{"compound": "YMnSi", "space_group": "P4/nmm", "method": "DFT-r2SCAN", "shear modulus μ [GPa]": 66.1, "E [GPa]": 158, "Poisson coefficient": 0.19, "density [g/cm^3]": 4.93, "incompressibility K [GPa]": 86.0, "universal anisotropic index": 0.10}
{"compound": "CrB-type ZrAl", "space_group": "Cmcm", "method": "DFT-r2SCAN", "first-neighbor distance r(Al–Al) [angstrom]": 2.64, "closest Zr–Al contact distance [angstrom]": 2.89}
{"compound": "orthorhombic lithium aluminum diselenide", "space_group": "Pna2_1, #33", "system": "neutral vacant Al site, relative to the pure elements, supercell of 32 atoms", "method": "DFT-PBEsol", "energy of formation [eV]": 5.00}
{"compound": "hexagonal FeZr3Hf3Te2", "space_group": "P-62m, #189", "method": "DFT-r2SCAN", "shear modulus μ [GPa]": 64.3, "E [GPa]": 164, "Poisson coefficient": 0.27, "density [g/cm^3]": 9.88, "incompressibility K [GPa]": 121, "universal anisotropic index": 0.29}
{"compound": "triclinic C18H10Cl2O2S2", "space_group": "P-1, #2", "system": "+1.5% axial strain in the [100] direction", "method": "r2SCAN+D3(BJ)", "energy difference ΔE with respect to the unstrained lattice [meV atom⁻¹]": 0.071, "uniaxial stress (+ tensile, − compressive) [GPa]": 0.143}
{"compound": "cubic CdZnBa2", "space_group": "Fm-3m, #225", "method": "HSE12+SOC", "mean atomic volume [Å³ per atom]": 37.3}
{"compound": "orthorhombic ZnCd2Te2Se", "space_group": "Cmc2_1, #36", "system": "vacant Cd site", "method": "DFT-HSE06", "remark": "further charges may be stable", "(0/+2) transition level above the valence band [eV]": 0.28, "(0/+2) transition level below the conduction band [eV]": 1.46, "(-2/0) transition level above the valence band [eV]": 0.67, "(-2/0) transition level below the conduction band [eV]": 1.07}
{"compound": "monoclinic cobalt thiophosphate", "space_group": "C2/m, #12", "system": "isolated sheet, 2-layer", "method": "rev-vdW-DF2", "cleavage energy [J/m2]": -0.04}
{"compound": "monoclinic GaAgRuLa2", "space_group": "P2_1/m, #11", "method": "DFT-r2SCAN", "resistivity–mean free path product along the worst axis [×10⁻¹⁶ Ω m²]": 31.8}
{"compound": "Bi14O20(SeO4)", "space_group": "P1", "method": "r2SCAN shifted to the HSE06 gap", "refractive index at 589 nm in a direction 9° from the b axis": 2.33, "refractive index for 589 nm light polarised at an angle of 7° to the a-axis": 2.33, "n(589 nm) nearly ⊥ ab": 2.34}
{"compound": "Sr5Si3", "space_group": "I4/mcm", "system": "electrons", "method": "HSE06 + SOC", "900 K Seebeck coefficient when doped to 1e+18 carriers per cubic centimeter [μV/K]": 1, "900 K Seebeck coefficient when doped to 1e+19 carriers per cubic centimeter [μV/K]": 0, "900 K Seebeck coefficient when doped to 1e+20 carriers per cubic centimeter [μV/K]": -13, "900 K Seebeck coefficient when doped to 1e+21 carriers per cubic centimeter [μV/K]": -61}
{"compound": "monoclinic V4BaO9", "space_group": "P2/c, #13", "system": "at T = 300 K", "method": "r2SCAN+U", "median mean free path of heat carriers [nm]": 20, "median group speed of heat-conducting phonon modes [km/s]": 2.6, "median phonon lifetime (heat-carrying modes) [ps]": 9.3}
{"compound": "BiMn2O5", "space_group": "Pbam", "method": "DFT (LDA)", "remark": "of the electrons alone, at long wavelengths", "optical refractive index": 3.76, "optical anisotropy Δn": 0.373}
{"compound": "trigonal SrBa2As2", "space_group": "P-3m1, #164", "system": "+0.75% biaxial strain parallel to (0001)", "method": "DFT-r2SCAN", "mean atomic volume [Å³ per atom]": 36.9}
{"compound": "tetragonal ZnMnSe2", "space_group": "P-4m2, #115", "method": "r2SCAN+rVV10", "remark": "not the ground state", "lowest optical phonon frequency at Γ (imaginary shown as negative) [1/cm]": 94.93}
{"compound": "4H-carborundum", "system": "defect pair of a substitutional F impurity at the C site and a substitutional Mg impurity at the Si site", "method": "DFT-HSE06", "E_bind (> 0 is attractive) for F_{C}^+3 + Mg_{Si}^-2 → (F_{C}-Mg_{Si})^+1 [eV]": 4.30, "E_bind (> 0 is attractive) for F_{C}^+1 + Mg_{Si}^-2 → (F_{C}-Mg_{Si})^-1 [eV]": 2.72}